Computed values

| Crystal | Space group | Theory | Result |
|---|---|---|---|
| monoclinic Cs2Rb2Au2HCl | P2/m | r²SCAN | unit cell volume (8 atoms) 320.7 Å³; volume per atom 40.09 Å³ |
| Mg3BN3 | P63/mmc | r²SCAN | volume of the conventional unit cell (Z = 2) 172.6 Å³ |
| orthorhombic SnO2 (stannic oxide) | Pbca | r2SCAN+SOC | cell volume V 303.0 Å³; number of atoms in the cell 24 |
| tetragonal TaAsSe | P4/nmm | MACE-MPA-0 (machine-learned potential) | cell volume V (Z = 2) 108.9 Å³ |
| Ge11S14 | Amm2 | r2SCAN+D4 | cell volume (50 atoms) 1247 Å³ |
| orthorhombic Ru2AsS | Pmm2 | LDA | cell volume 58.51 Å³; number of formula units Z 1; volume per atom 14.63 Å³ |
| Hf3ZrO8 | P-42m | BLYP | unit cell volume 142.2 Å³; number of formula units Z 1 |
| monoclinic Lu2Ti2O7 (lutetium dititanate) | C2/m | AM05 | cell volume V (Z = 2) 312.4 Å³ |